Simulation summary

Crystal; Space group; Method; Result
cubic Cu3O12Sn4; No. 204; r2SCAN; "formation energy relative to the convex hull 69 meV atom⁻¹; cohesive energy Ec 4.45 eV per atom; density of states at the Fermi energy 0.60 per eV per atom; band-structure Sommerfeld coefficient γ_band 27.0 mJ/(mol K²); theoretical density 6.52 g/cm3; ΔEf with SOC -1.353 eV per atom"
tetragonal Sc3Y4; No. 139; r2SCAN; "formation energy relative to the convex hull 79 meV atom⁻¹; cohesive energy Ec 4.00 eV per atom; density of states at the Fermi energy 1.06 per eV per atom; band-structure Sommerfeld coefficient γ_band 17.43 mJ/(mol K²); theoretical density 3.90 g/cm3"
hexagonal Ag2BaPd3; No. 191; r2SCAN; "formation energy relative to the convex hull 4 meV atom⁻¹; cohesive energy Ec 3.72 eV per atom; density of states at the Fermi energy 0.33 per eV per atom; band-structure Sommerfeld coefficient γ_band 4.74 mJ/(mol K²); theoretical density 9.10 g/cm3"
hexagonal indium monobismuthide (InBi); No. 176; r²SCAN+rVV10; "formation energy relative to the convex hull 133 meV atom⁻¹; cohesive energy Ec 2.50 eV per atom; density of states at the Fermi energy 0.52 per eV per atom; band-structure Sommerfeld coefficient γ_band 2.46 mJ/(mol K²); theoretical density 8.54 g/cm3; ΔEf with SOC 0.088 eV per atom"
rhombohedral Ag9BaIn2; No. 166; r2SCAN; "formation energy relative to the convex hull 78 meV atom⁻¹; cohesive energy Ec 2.81 eV per atom; density of states at the Fermi energy 0.35 per eV per atom; band-structure Sommerfeld coefficient γ_band 10.0 mJ/(mol K²); theoretical density 8.78 g/cm3"
tetragonal Al8Cr4Tb; No. 139; r2SCAN; "formation energy relative to the convex hull 0.0 meV atom⁻¹; density of states at the Fermi energy 0.28 per eV per atom; band-structure Sommerfeld coefficient γ_band 8.5 mJ/(mol K²); theoretical density 4.59 g/cm3; μ_net without 4f moments 0.00 μB per formula unit"
tetragonal AlB2Hf2Rh5; No. 127; r2SCAN; "formation energy relative to the convex hull 51 meV atom⁻¹; cohesive energy Ec 6.53 eV per atom; density of states at the Fermi energy 0.40 per eV per atom; band-structure Sommerfeld coefficient γ_band 9.3 mJ/(mol K²); theoretical density 11.5 g/cm3; ΔEf with SOC -0.944 eV per atom"
tetragonal La2Pt3RuSi4; No. 115; r2SCAN; "formation energy relative to the convex hull 0.0 meV atom⁻¹; cohesive energy Ec 6.14 eV per atom; density of states at the Fermi energy 0.32 per eV per atom; band-structure Sommerfeld coefficient γ_band 7.6 mJ/(mol K²); theoretical density 9.94 g/cm3; ΔEf with SOC -1.149 eV per atom"
monoclinic B2BaO6Y; No. 15; r2SCAN; "formation energy relative to the convex hull 103 meV atom⁻¹; cohesive energy Ec 6.50 eV per atom; density of states at the Fermi energy 0.25 per eV per atom; band-structure Sommerfeld coefficient γ_band 5.8 mJ/(mol K²); theoretical density 4.27 g/cm3"
monoclinic LaNi2Y2; No. 15; r2SCAN; "formation energy relative to the convex hull 62 meV atom⁻¹; cohesive energy Ec 4.53 eV per atom; density of states at the Fermi energy 0.75 per eV per atom; band-structure Sommerfeld coefficient γ_band 8.90 mJ/(mol K²); theoretical density 5.99 g/cm3"
monoclinic InPd8Pt2; No. 12; r2SCAN; "formation energy relative to the convex hull 5 meV atom⁻¹; cohesive energy Ec 4.43 eV per atom; density of states at the Fermi energy 1.30 per eV per atom; band-structure Sommerfeld coefficient γ_band 33.7 mJ/(mol K²); theoretical density 13.37 g/cm3; ΔEf with SOC -0.204 eV per atom"
tetragonal Ba2PdPt4Sb3; No. 115; r2SCAN; "formation energy relative to the convex hull 32 meV atom⁻¹; cohesive energy Ec 4.65 eV per atom; density of states at the Fermi energy 0.52 per eV per atom; band-structure Sommerfeld coefficient γ_band 12.2 mJ/(mol K²); theoretical density 10.81 g/cm3; ΔEf with SOC -0.768 eV per atom"